DFT results

BaSrCa2Zn (P4/mmm) was studied in r2SCAN meta-GGA (remark: metallic, and in good metals electrons carry most of the heat), where its Wiedemann–Franz estimate of κe at room temperature equals 8.5 W m⁻¹ K⁻¹, its ratio of bulk modulus to shear modulus equals 1.77, its longitudinal sound velocity vL equals 3.34 km s⁻¹, its transverse wave speed cT equals 1.89 km s⁻¹, its average sound speed v_avg equals 2.11 km s⁻¹, its Debye temperature θD equals 176 K and its κ_min equals 0.31 W m⁻¹ K⁻¹.
a monoclinic ZrS3(001)/TiO2(101) (I4_1/amd) junction was studied in r2SCAN+rVV10, where its work of separation equals 0.28 J m⁻², its shortest interatomic distance across the interface equals 3.05 Å and its dipole-induced potential shift at the interface equals -0.39 eV.
Within r2SCAN meta-GGA, ZrTi4Mn5 (P4/mmm) is found to have a 4d orbital population per Zr atom (occupied states) of 3.3, a Zr 4d-band center vs. EF (occupied states) of -1.85 eV, a 3d orbital population per Ti atom (occupied states) of 3.0, a Ti 3d-band center vs. EF (occupied states) of -1.70 eV, a 3d orbital population per Mn atom (occupied states) of 5.8 and a Mn 3d-band center vs. EF (occupied states) of -2.18 eV.
InGaSe3 (Cc) was studied in r2SCAN+rVV10, where its C46 equals -7.2 GPa.
Conduction electrons in CaGeO3 perovskite (Pnma) was studied in HSE06+SOC, where its Seebeck coefficient α for a doping density of 1e+18/cm³ at 900 K equals -534 μV K⁻¹, its Seebeck coefficient α for a doping density of 1e+19/cm³ at 900 K equals -337 μV K⁻¹ and its Seebeck coefficient α for a doping density of 1e+20/cm³ at 900 K equals -155 μV K⁻¹.
Within r2SCAN meta-GGA, Mg2Zn5Ga3 (Ibam) is found to have a dNN(Zn–Ga) of 2.42 Å and a dNN(Mg–Zn) of 2.94 Å.
Within r2SCAN+U, Ba3Mn2WO9 (P-3m1) is found to have a plasma energy of 0.76 eV, a r.m.s. Fermi speed of 3.45 ×10⁵ m/s, an electrical resistivity times electron MFP of 318 ×10⁻¹⁶ Ω m², an ωp,min of 0.48 eV, a largest principal value of ωp of 0.86 eV and a ρ × λ (best axis) of 248 ×10⁻¹⁶ Ω m².
Within r2SCAN meta-GGA, LaY2TaO7 (Cmcm) (300 K) is found to have a lattice thermal conductivity of 4.1 W m⁻¹ K⁻¹, a κL (isotopically pure) of 4.1 W m⁻¹ K⁻¹, a lattice thermal conductivity κL for 100 nm grains of 3.0 W m⁻¹ K⁻¹, a lattice contribution to the thermal diffusivity of 1.7 mm²/s, a CV/V of 2.41 MJ/(m³ K) and a heat-capacity-weighted relative anharmonic linewidth (% of phonon frequency) of 3.0.